{"compound": "3C-SiC", "method": "DFT-PBE", "volume of the conventional unit cell [Å³]": 84.53, "number of formula units Z": 4}
{"compound": "In3WO6", "space_group": "Amm2", "method": "DFT-r2SCAN", "volume of the conventional unit cell (Z = 16) [Å³]": 2578}
{"compound": "TiRe3S4Se4", "space_group": "P3m1", "method": "HSE06+D3(BJ)", "volume of the conventional unit cell (12 atoms) [Å³]": 217.8, "volume per atom [Å³]": 18.15}
{"compound": "Sc6RuPd", "space_group": "I4/mmm", "method": "DFT-r2SCAN", "volume of the conventional unit cell [Å³]": 338.4, "number of atoms in the cell": 16}
{"compound": "SiTe", "space_group": "Pnma", "method": "HSE06+D3", "volume of the conventional unit cell (8 atoms) [Å³]": 200.6, "volume per atom [Å³]": 25.08}
{"compound": "Ba3Lu4O9", "space_group": "R3", "method": "DFT-r2SCAN", "volume of the conventional unit cell (hexagonal axes, 48 atoms) [Å³]": 775.1, "volume per atom [Å³]": 16.15}
{"compound": "K11Pt4(HSO3)4(SO3)4Br2Cl7", "space_group": "P1", "method": "DFT-r2SCAN", "volume of the conventional unit cell (Z = 1) [Å³]": 1152, "volume per atom [Å³]": 19.20}
{"compound": "LaPd2InGa2", "space_group": "P-3m1", "method": "DFT-r2SCAN", "volume of the conventional unit cell [Å³]": 121.4, "number of atoms in the cell": 6}
{"compound": "inverse weberite MnFeF5·2H2O", "method": "r²SCAN+U", "volume of the conventional unit cell (Z = 4) [Å³]": 549.1}
{"compound": "Na3LiCu4S4", "space_group": "C2/m", "method": "DFT-PBEsol", "volume of the conventional unit cell [Å³]": 403.9, "number of formula units Z": 2}
{"compound": "MgMn2Pd3", "space_group": "C2/m", "method": "DFT-r2SCAN", "volume of the conventional unit cell [Å³]": 181.0, "number of atoms in the cell": 12}
{"compound": "Ru2As3P", "space_group": "Pm", "method": "DFT-r2SCAN", "volume of the conventional unit cell [Å³]": 97.68, "number of formula units Z": 1}